r2SCAN predicts that ThHfFe2H6 (R-3m, No. 166) has a calculated minimum direct band gap with spin-orbit coupling of 0.93 eV.
HISS predicts that a (110) slab of HfTi3Mn2 (P4/mmm, No. 123) (8.5 Å film) (remark: doubtful: a missing or small moment may come from starting with too little spin, or none) has a work function of 4.20 eV.
r2SCAN predicts that YNi4Si6 (I-42m) (on the lattice of YRu4Si6) has an average nearest-neighbor distance ⟨dNN⟩ of 2.425 Å and an average nearest-neighbor distance at the 8-coordinate Ni site of 2.526 Å.
r2SCAN predicts that Mg2FeRh4Ge (P4/mmm) has a logarithmic volume derivative of the magnetic moment of 0.32 and a hydrostatic bulk modulus of 179 GPa.